Calculated properties

* PtFeTi2Sb2 in I-42d: r2SCAN electron band mass 0.80 mₑ
* fergusonite LuNbO4 in C2/c, interstitial Lu: r2SCAN with HSE06 band edges unpaired electron count at charge -3 0.00
* Sr6ScAlB6O18 in R-3, at 300 kelvin: r2SCAN wavenumber below which modes carry 50% of the heat in a polycrystal with 100 nm grains 63 1/cm, wavenumber below which modes carry 90% of the heat in a polycrystal with 100 nm grains 205 1/cm
* BiPt9Y2 in P4/mmm: r2SCAN modulus of elasticity in shear 59.0 GPa, modulus of elasticity in tension 160 GPa, transverse contraction ratio 0.36, density ρ 17.1 g/cm³, bulk modulus −V(∂P/∂V) 186 GPa, A^U 0.33
* VO in Cmcm: r2SCAN+U density ρ 5.57 g/cm³, formation energy with respect to competing phases 34 meV atom⁻¹ [experimental value: VO (rock salt, Fm-3m): density 5.55 g/cm³ (298.15 K, highly defective lattice, about 15% below X-ray density, pyknometry)]
* InTlSe in C2/m, biaxially strained by +0.5% in the (001) plane: PET-OMAD-S (machine-learned potential) V/N 28.7 A^3/atom
* Ga3ZnY4 in Pmm2, silicon-on-gallium substitution (SiGa) (site 3 of 3), sublattice concentration 1/12: r2SCAN DOS near EF (about ±0.4 eV) 0.797 states/eV per atom
* Nb3Ag2O9 in P1: r2SCAN B0 149 GPa
* Pt2Ru3Cr in Pm: PET-OMat-S (machine-learned potential) V/N 14.0 A^3/atom
* AgRb2F5 in P4/mmm: r2SCAN V/N 19.9 A^3/atom
* non-crystalline gallium-antimony-tellurium-selenium (24 at.% Ga, 18 at.% Sb, 25 at.% Te and 33 at.% Se): r2SCAN+rVV10 (remark: a learned potential made the glass) high-frequency relative permittivity (ε∞) 10.3, ε_static 19.7
* tetragonal BaTiO3(100)/CsHgF3(100): r2SCAN+rVV10 work of separation per unit area 1.41 J m-2, closest atomic contact across the interface 1.90 angstrom, interface dipole potential step ΔV 0.252 eV
* Y12Fe6Sn in Im-3: r2SCAN Fermi-level density of states 0.89 per eV per atom
* CoRb2F6 in Fm-3m: r2SCAN+U avg. Bader charge (Rb) 0.93 e, avg. Bader charge (Co) 1.98 e, avg. Bader charge (F) -0.64 e
* XeF2(101) on top of InF3(01-12): r2SCAN+rVV10 with HSE06 band edges barrier height for holes going from XeF2 to InF3 2.34 eV, barrier height for electrons going from InF3 to XeF2 -0.22 eV
* PrCrO3 in Pnma: r2SCAN+U hole effective mass along the a axis 3.9 mₑ, mh* along b 4.2 mₑ, hole effective mass along [001] 4.8 mₑ